Calculated properties

We ran HSE06 on the O 1s core level of Sm2SiO4Se [Pbcm] and found that its binding energy with respect to the top of the valence band is 529.83 eV. We ran PBEsol on SnPb2S3 [Pmmn] and found that its θD^el is 231.0 K.